{"compound": "TaTlTeO6", "space_group": "P312, No. 149", "method": "DFT-r2SCAN", "Tl-site V_zz [×10²¹ V/m²]": -6.93, "η_Q(Tl)": 0.00, "Ta-site V_zz [×10²¹ V/m²]": 12.5, "η_Q(Ta)": 0.00, "magnitude of C_Q(Ta) [MHz]": 958, "highest ν_NQR(Ta) [MHz]": 205}
{"compound": "Ga8MnY2", "space_group": "P4/mmm, No. 123", "method": "DFT-r2SCAN", "Y-site V_zz [×10²¹ V/m²]": -1.34, "η_Q(Y)": 0.00, "Mn-site V_zz [×10²¹ V/m²]": 1.37, "η_Q(Mn)": 0.00, "magnitude of C_Q(Mn) [MHz]": 11.0, "highest ν_NQR(Mn) [MHz]": 3.29}
{"compound": "Th6NiCl15", "space_group": "Im-3m, No. 229", "method": "r2SCAN+rVV10", "Ni-site V_zz [×10²¹ V/m²]": 4.10, "η_Q(Ni)": 0.08, "magnitude of C_Q(Ni) [MHz]": 16.1, "highest ν_NQR(Ni) [MHz]": 8.04, "Th-site V_zz [×10²¹ V/m²]": -17.7, "η_Q(Th)": 0.10}
{"compound": "Ga2Ir2MnTi2Mg", "space_group": "P-4m2, No. 115", "method": "DFT-r2SCAN", "Mg-site V_zz [×10²¹ V/m²]": -0.46, "η_Q(Mg)": 0.00, "magnitude of C_Q(Mg) [MHz]": 2.19, "highest ν_NQR(Mg) [MHz]": 0.658, "Ti-site V_zz [×10²¹ V/m²]": 0.73, "η_Q(Ti)": 0.56}
{"compound": "Bi2AgCs5", "space_group": "R-3m, No. 166", "method": "r2SCAN+rVV10", "Ag-site V_zz [×10²¹ V/m²]": -19.3, "η_Q(Ag)": 0.00, "Bi-site V_zz [×10²¹ V/m²]": 20.6, "η_Q(Bi)": 0.00, "magnitude of C_Q(Bi) [MHz]": 210, "highest ν_NQR(Bi) [MHz]": 35.0}
{"compound": "CuZn2Cl6", "space_group": "C2/c", "method": "r2SCAN+U+rVV10", "Cu-site V_zz [×10²¹ V/m²]": -16.2, "η_Q(Cu)": 0.07, "magnitude of C_Q(Cu) [MHz]": 86.4, "highest ν_NQR(Cu) [MHz]": 43.2, "Zn-site V_zz [×10²¹ V/m²]": 1.86, "η_Q(Zn)": 0.40}
{"compound": "KRb5At6", "space_group": "C2/m, No. 12", "method": "r2SCAN+rVV10", "K-site V_zz [×10²¹ V/m²]": 0.021, "η_Q(K)": 0.97, "magnitude of C_Q(K) [MHz]": 0.031, "highest ν_NQR(K) [MHz]": 0.018}
{"compound": "GaAu3Y4", "space_group": "Pmm2, No. 25", "method": "DFT-r2SCAN", "Ga-site V_zz [×10²¹ V/m²]": 5.49, "η_Q(Ga)": 0.20, "magnitude of C_Q(Ga) [MHz]": 22.7, "highest ν_NQR(Ga) [MHz]": 11.4}
{"compound": "DyPN2", "space_group": "Pmmn", "method": "DFT-r2SCAN", "P-site V_zz [×10²¹ V/m²]": 14.7, "η_Q(P)": 0.63, "N-site V_zz [×10²¹ V/m²]": -3.47, "η_Q(N)": 0.81, "magnitude of C_Q(N) [MHz]": 1.71, "highest ν_NQR(N) [MHz]": 1.63}
{"compound": "Al2MnNb6", "space_group": "P-62m, No. 189", "method": "DFT-r2SCAN", "Mn-site V_zz [×10²¹ V/m²]": 5.77, "η_Q(Mn)": 0.00, "magnitude of C_Q(Mn) [MHz]": 46.0, "highest ν_NQR(Mn) [MHz]": 13.8, "Al-site V_zz [×10²¹ V/m²]": 2.37, "η_Q(Al)": 0.00}
{"compound": "La6FeSn2", "space_group": "P-62m", "method": "DFT-r2SCAN", "Fe-site V_zz [×10²¹ V/m²]": -5.05, "η_Q(Fe)": 0.10, "Sn-site V_zz [×10²¹ V/m²]": -0.73, "η_Q(Sn)": 0.49}
{"compound": "BiGa2Mg4", "space_group": "I-4m2, No. 119", "method": "DFT-r2SCAN", "Mg-site V_zz [×10²¹ V/m²]": 1.13, "η_Q(Mg)": 0.26, "magnitude of C_Q(Mg) [MHz]": 5.44, "highest ν_NQR(Mg) [MHz]": 1.61, "Bi-site V_zz [×10²¹ V/m²]": -31.8, "η_Q(Bi)": 0.47}
{"compound": "C11H7BF9N3", "space_group": "P21, No. 4", "method": "r2SCAN+rVV10", "B-site V_zz [×10²¹ V/m²]": -0.109, "η_Q(B)": 0.79, "magnitude of C_Q(B) [MHz]": 0.107, "highest ν_NQR(B) [MHz]": 0.059}
{"compound": "SnIn2Pd3Y3", "space_group": "Amm2, No. 38", "method": "DFT-r2SCAN", "In-site V_zz [×10²¹ V/m²]": -7.83, "η_Q(In)": 0.13, "magnitude of C_Q(In) [MHz]": 146, "highest ν_NQR(In) [MHz]": 24.3, "Sn-site V_zz [×10²¹ V/m²]": -9.10, "η_Q(Sn)": 0.41}
{"compound": "PaKN2", "space_group": "R-3m, No. 166", "method": "DFT-r2SCAN", "N-site V_zz [×10²¹ V/m²]": 2.05, "η_Q(N)": 0.00, "magnitude of C_Q(N) [MHz]": 1.01, "highest ν_NQR(N) [MHz]": 0.758}
{"compound": "Sn2Pd4Sr3", "space_group": "C2/m, No. 12", "method": "DFT-r2SCAN", "Sn-site V_zz [×10²¹ V/m²]": 9.50, "η_Q(Sn)": 0.14}